Cu$_{3}$SSe$_{2}$ (space group P3m1) was studied in PBE, where its cell volume (Z = 2) equals 230.7 Å³ and its volume per atom equals 19.22 Å³.
Within r2SCAN, Cu$_{3}$La$_{2}$Si$_{3}$ (space group Amm2) is found to have a volume of the unit cell of 298.9 Å³, a number of atoms in the cell of 16 and a volume per atom of 18.68 Å³.
AlGaO$_{3}$ (space group Cm) was studied in PBEsol, where its volume of the unit cell (Z = 4) equals 200.0 Å³ and its volume per atom equals 10.00 Å³.
Within r2SCAN, Mo$_{4}$V$_{3}$Ta (space group Pmmm) is found to have a unit cell volume of 119.4 Å³ and a number of formula units Z of 1.
Within PBE, In2NAs (space group R3m) is found to have a volume of the conventional unit cell (hexagonal axes, Z = 3) of 267.4 Å³.
Fe$_{4}$CoTi (space group F$\bar{4}$3m) was studied in PBEsol, where its unit cell volume equals 277.1 Å³ and its number of formula units Z equals 4.
Within PET-OMat-S (machine-learned potential), WTiO$_{5}$ (space group Pm) is found to have a unit cell volume (Z = 1) of 94.11 Å³.
Within r2SCAN, Ga$_{2}$Zn$_{3}$Y$_{3}$ (space group Cmcm) is found to have a unit cell volume (Z = 4) of 663.4 Å³.